First-principles data

Compound & Symmetry & Method & Result \\
\hline
CaLaNpO6 & P-31c & r2SCAN & mean Bader basin volume (Ca) 11.9 Å³; mean Bader basin volume (La) 19.9 Å³; mean Bader basin volume (Np) 13.2 Å³; mean Bader basin volume (O) 16.0 Å³ \\
K3MnO3 & P21/c & r²SCAN+U & mean Bader basin volume (K) 20.1 Å³; mean Bader basin volume (Mn) 12.6 Å³; mean Bader basin volume (O) 17.9 Å³ \\
tetragonal Bi2Ca & I4_1/amd & r²SCAN+rVV10 & mean Bader basin volume (Ca) 15.3 Å³; mean Bader basin volume (Bi) 38.2 Å³ \\
Ag3IF3 & C2/m & r2SCAN & mean Bader basin volume (Ag) 18.3 Å³; mean Bader basin volume (I) 35.1 Å³; mean Bader basin volume (F) 14.3 Å³ \\
tetragonal RhNiMg2 & P4/mmm & r2SCAN & mean Bader basin volume (Mg) 5.2 Å³; mean Bader basin volume (Ni) 20.5 Å³; mean Bader basin volume (Rh) 25.9 Å³ \\
monoclinic BiTlBr4 & C2/c & r²SCAN+rVV10 & mean Bader basin volume (Tl) 33.5 Å³; mean Bader basin volume (Bi) 22.1 Å³; mean Bader basin volume (Br) 40.0 Å³ \\
Ca5Sn2Te2 & Cmce & r²SCAN+rVV10 & mean Bader basin volume (Ca) 15.6 Å³; mean Bader basin volume (Sn) 46.8 Å³; mean Bader basin volume (Te) 50.5 Å³ \\
SrZn2Br6 & C2/c & r²SCAN+rVV10 & mean Bader basin volume (Sr) 19.9 Å³; mean Bader basin volume (Zn) 13.9 Å³; mean Bader basin volume (Br) 39.4 Å³ \\